Simulation summary

Calculations on LaTaAsO (space group P4/nmm) with HSE06 hybrid DFT yield a softest optical mode frequency at q = 0 (negative if unstable) of -74.42 cm^-1.

With DFT (PBEsol), we obtain for CsRbCd2P2 (space group P4mm) ((001)-plane biaxial strain: -1.6%) a softest optical mode frequency at q = 0 (negative if unstable) of 61.93 cm^-1.

Calculations on HgGaSbTe (space group R3m) with DFT (PBEsol) yield a softest optical mode frequency at q = 0 (negative if unstable) of 26.44 cm^-1 and a lattice contribution to the thermal conductivity normal to the c axis at 300 K of 2.812 W m⁻¹ K⁻¹.

Calculations on BaZnGa2Al (space group I-4m2) (+1% uniaxial strain along [001]) with HSE06 hybrid DFT yield a softest optical mode frequency at q = 0 (negative if unstable) of 79.66 cm^-1.

With HISS, we obtain for Y2In2GaN5 (space group R-3m) a softest optical mode frequency at q = 0 (negative if unstable) of 50.26 cm^-1.

Calculations on Ca2Zn2AsS2Cl (space group Imm2) with PET-MAD-S 1.6 (machine-learned potential) yield a softest optical mode frequency at q = 0 (negative if unstable) of -144.7 cm^-1.

With HSE06 hybrid DFT, we obtain for BaCoNiAs2 (space group I-4m2) (remark: doubtful: it relaxed to a cell whose proportions differ from the given one's by over 8%) a softest optical mode frequency at q = 0 (negative if unstable) of 93.11 cm^-1.

Calculations on Ti5Mn4Cu (space group P4/mmm) with MACE-MPA-0 (machine-learned potential) yield a softest optical mode frequency at q = 0 (negative if unstable) of 59.00 cm^-1.

Calculations on Ni2Ge (space group P63/mmc) (-1% biaxial strain in the (0001) plane) with DFT-LDA yield a softest optical mode frequency at q = 0 (negative if unstable) of 102.5 cm^-1.

With HSE06 hybrid DFT, we obtain for L12 TiPt3 (space group Pm-3m) (-1% uniaxial deformation along [111]) a softest optical mode frequency at q = 0 (negative if unstable) of 100.2 cm^-1.

Calculations on Ir3Ni3Cd2 (space group Pmmm) with MACE-MPA-0 (machine-learned potential) yield a softest optical mode frequency at q = 0 (negative if unstable) of 45.19 cm^-1.

Calculations on InGa2Al2P5 (space group I-4m2) with DFT (PBEsol) yield a softest optical mode frequency at q = 0 (negative if unstable) of 65.22 cm^-1.

With r2SCAN meta-GGA, we obtain for Be2Zn4S5Se (space group P3m1) a softest optical mode frequency at q = 0 (negative if unstable) of 43.44 cm^-1, a mean clamped-ion dielectric constant of 5.405, a n_avg (long-wavelength limit, mean over directions) of 2.325 and a birefringence (ne − no) of 0.029.

Calculations on ScIn2AlN4 (space group Cmmm) (under an applied pressure of 6 GPa) with DFT (PBEsol) yield a softest optical mode frequency at q = 0 (negative if unstable) of 125.6 cm^-1, an average lattice thermal conductivity at 300 K of 8.120 W m⁻¹ K⁻¹ and a mean phonon thermal conductivity κph at 300 K, excluding phonon-isotope scattering of 8.124 W m⁻¹ K⁻¹.

With CAM-B3LYP, we obtain for LaVO4 (space group I4_1/a) a softest optical mode frequency at q = 0 (negative if unstable) of 109.9 cm^-1.

With SevenNet-l3i5 (machine-learned potential), we obtain for Pb2CuO2F2 (space group I4/mmm) (keeping the Ba2CuO2F2 lattice) a softest optical mode frequency at q = 0 (negative if unstable) of -86.29 cm^-1.

With MACE-MPA-0 (machine-learned potential), we obtain for rutile MoO2 (space group P42/mnm) a softest optical mode frequency at q = 0 (negative if unstable) of 122.2 cm^-1.

Calculations on RbHgInF6 (space group P312) (on the lattice of RbHgScF6) with DFT (PBEsol) yield a softest optical mode frequency at q = 0 (negative if unstable) of 41.15 cm^-1, a mean clamped-ion dielectric constant of 2.269, a n_avg (long-wavelength limit, mean over directions) of 1.506 and a birefringence (ne − no) of -0.107.

With r2SCAN meta-GGA, we obtain for VCoGe (space group P6_3/mmc) a softest optical mode frequency at q = 0 (negative if unstable) of 72.12 cm^-1.

With PET-MAD-S 1.6 (machine-learned potential), we obtain for La2Rh2Ag (space group P2/m) (+1.2% biaxial strain in the (001) plane) a softest optical mode frequency at q = 0 (negative if unstable) of 50.99 cm^-1.

Calculations on InAlPSb (space group R3m) (+2.4% uniaxial strain along [1-100], other dimensions held) with DFT (PBEsol) (remark: doubtful: differences from other cells or methods may come from unequal k-meshes, smearings or other settings) yield a softest optical mode frequency at q = 0 (negative if unstable) of 31.45 cm^-1.

Calculations on Be2SnGeP4 (space group I-4) ((001)-plane biaxial strain: -1.5%) with PET-OMat-S+D3(BJ) (machine-learned potential) yield a softest optical mode frequency at q = 0 (negative if unstable) of 114.8 cm^-1.

Calculations on YAlGa (space group P-6m2) with DFT-LDA (remark: doubtful: it relaxed to a cell whose proportions differ from the given one's by over 8%) yield a softest optical mode frequency at q = 0 (negative if unstable) of 87.02 cm^-1.

Calculations on Ge3SiO8 (space group R-3) with DFT (PBEsol) yield a softest optical mode frequency at q = 0 (negative if unstable) of 177.8 cm^-1, an average lattice thermal conductivity at 300 K of 14.54 W m⁻¹ K⁻¹, a lattice contribution to the thermal conductivity normal to the c axis at 300 K of 15.03 W m⁻¹ K⁻¹, a c-axis lattice thermal conductivity at 300 K of 13.55 W m⁻¹ K⁻¹ and a mean phonon thermal conductivity κph at 300 K, excluding phonon-isotope scattering of 14.99 W m⁻¹ K⁻¹.

With PET-OMat-S (machine-learned potential), we obtain for Sr3Ag2Zn2P4 (space group P-3m1) a softest optical mode frequency at q = 0 (negative if unstable) of 47.71 cm^-1.

With SevenNet-l3i5 (machine-learned potential), we obtain for CaMnSi2O6 (space group R-3) (-3% strain along the [11-20] axis, no transverse cell relaxation) a softest optical mode frequency at q = 0 (negative if unstable) of 105.8 cm^-1.

Calculations on chalcopyrite CuAlS2 (+3% biaxial (110) strain at constant perpendicular cell length) with HISS yield a softest optical mode frequency at q = 0 (negative if unstable) of 75.61 cm^-1.

With GFN1-xTB (tight binding), we obtain for GaAl4P2As3 (space group Imm2) a softest optical mode frequency at q = 0 (negative if unstable) of 54.35 cm^-1.

Calculations on WRu4Al3 (space group Cmmm) with PET-MAD-S 1.6 (machine-learned potential) yield a softest optical mode frequency at q = 0 (negative if unstable) of 100.9 cm^-1.

With DFT (PBEsol), we obtain for In2Al2NP3 (space group Amm2) a softest optical mode frequency at q = 0 (negative if unstable) of 48.03 cm^-1.

With PET-OMAD-S (machine-learned potential), we obtain for Al2Ga3P4As (space group R3m) a softest optical mode frequency at q = 0 (negative if unstable) of 52.28 cm^-1.

With DFT-LDA, we obtain for B2 NiAl (+1% uniaxial deformation along [110]) a softest optical mode frequency at q = 0 (negative if unstable) of 298.7 cm^-1.